Computed values

SnRh6Hf (space group P4/mmm) was studied in DFT (r2SCAN) (remark: metallic, and in good metals electrons carry most of the heat), where its bulk over shear modulus equals 2.15, its longitudinal sound speed equals 5.45 km/s, its transverse sound speed equals 2.92 km/s, its mean sound speed equals 3.26 km/s, its Debye temperature equals 393 K and its minimum lattice thermal conductivity equals 1.0 W/(m K).

Within r2SCAN+U, LaNi2O4 (space group C2/c) is found to have an elastic constant (C11) of 179 GPa, an elastic constant (C12) of 104 GPa, an elastic constant (C13) of 112 GPa, an elastic constant (C22) of 349 GPa, an elastic constant (C23) of 141 GPa and an elastic constant (C33) of 199 GPa.

TiPO4 (space group C2/c) was studied in r2SCAN+U, where its magnetisation equals 0.16 T.

AlRuFeTa (space group F-43m) was studied in DFT (r2SCAN), where its largest shear thickness coupling k2 equals 0.4 %, its largest clamped film e31f equals 0.53 C/m² and its largest harvesting figure equals 0.62 GPa.

In3P2Sb (space group I4/mmm) (at 3 GPa) was studied in DFT (r2SCAN), where its calculated band gap equals 0.00 eV.

Ga2CdSiO6 (space group C2/c) was studied in DFT (r2SCAN), where its calculated least direct gap equals 2.93 eV.

Within r2SCAN+U, PrCrO3 (space group Pnma) is found to have a mean on site force constant (Pr) of 201 N/m, a mean on site force constant (Cr) of 373 N/m and a mean on site force constant (O) of 196 N/m.

Within DFT (r2SCAN), In3TiZr12 (space group P4/mmm) is found to have a states at the Fermi level per eV per atom of its element (Zr 4d) of 0.92, a states at the Fermi level per eV per atom of its element (Ti 3d) of 1.14, a states at the Fermi level per eV per atom of its element (In 5s) of 0.028 and a states at the Fermi level per eV per atom of its element (In 5p) of 0.28.

Within DFT (r2SCAN), Al6AuPd5 (space group Cmmm) is found to have a unscreened plasma energy of free electrons of 7.72 eV, a least unscreened plasma energy over polarisations of 7.53 eV, a lowest plasmon of 17.89 eV, a plasmonic quality −ε1/ε2 at 633 nm of 1.5, a sunlight absorbed by an opaque piece of 28 % and a daylight through a 10 nm film of 55 %.

CoHf4Zr (space group P4/mmm) was studied in SevenNet-l3i5 (machine-learned potential) (remark: without LO-TO splitting), where its top optical phonon equals 165 cm-1.

Within r2SCAN+rVV10, PtTe5 (space group C2/m) is found to have an electrons per atom (filled shells, Pt 5d) of 8.8, a band centre from the Fermi level (filled shells, Pt 5d) of -4.12 eV, an electrons per atom (filled shells, Te 5s) of 1.9, a band centre from the Fermi level (filled shells, Te 5s) of -11.74 eV, an electrons per atom (filled shells, Te 5p) of 4.0 and a band centre from the Fermi level (filled shells, Te 5p) of -3.62 eV.

Ti2Pb2Rb2O7 (space group P-3m1) was studied in DFT (r2SCAN), where its volume equals 19.8 Å³/atom.

RuBaTeO6 (space group P312) (at 300 K) was studied in DFT (r2SCAN), where its median free path (heat carriers) equals 23 nm, its median speed (heat carriers) equals 2.5 km/s and its median lifetime (heat carriers) equals 11 ps.

Within DFT (PBEsol), Rh4As4Te3Se (space group R3) (remark: doubtful) is found to have a static permittivity of 30.8.

Within r2SCAN with HSE06 band edges, interstitial V in Mg2VN3 (space group Cmc21) (remark: further charges may be stable) is found to have a unpaired electrons (charge +4) of 1, a unpaired electrons (charge +3) of 2 and a unpaired electrons (charge +1) of 0.00.

LaAg3O4 (space group Pm-3n) was studied in HSE12s, where its calculated band gap equals 0.00 eV.

Al4Ga3InN2P6 (space group Cm) was studied in DFT (PBEsol), where its energy of formation equals -0.29 eV/atom.

ThPdAl (space group P-62m) was studied in DFT (r2SCAN), where its unscreened plasma energy of free electrons equals 2.96 eV, its least unscreened plasma energy over polarisations equals 2.42 eV, its lowest plasmon equals 14.52 eV, its plasmonic quality −ε1/ε2 at 633 nm equals 0.08, its sunlight absorbed by an opaque piece equals 40 % and its daylight through a 10 nm film equals 21 %.

Within DFT (r2SCAN), Pt2Co3 (space group Fdd2) is found to have a states at the Fermi level per eV per atom of its element (Co 3d) of 0.94 and a states at the Fermi level per eV per atom of its element (Pt 5d) of 0.30.

AlGaMgTe4 (space group I-4) was studied in r2SCAN + spin-orbit coupling, where its undoped conductivity over relaxation time (900 K) equals 0.00048 ×10¹⁸ per Ω m s.

Within r2SCAN+rVV10, Cmcm YGe3(010) on R-3 BiI3(01-12) is found to have a shortest distance across of 3.08 Å.

Within hybrid DFT (HSE06), cubic K2SnCl6 (space group Fm-3m) is found to have a calculated band gap of 3.72 eV.

N_P in SrP3 (space group C2/m) (site 8j at 0.15 0.25 0.99, in the growth that favours it most) was studied in r2SCAN with HSE06 band edges, where its formation energy with Fermi level at valence band top (charge +2) equals 2.14 eV, its formation energy with Fermi level at valence band top (charge +1) equals 1.75 eV, its formation energy with Fermi level at valence band top (charge 0) equals 1.58 eV, its formation energy with Fermi level at valence band top (charge -1) equals 3.26 eV and its formation energy with Fermi level at valence band top (charge -2) equals 4.26 eV.

Hf6CoZn2 (space group P-62m) was studied in DFT (r2SCAN), where its energy of formation equals -0.17 eV/atom.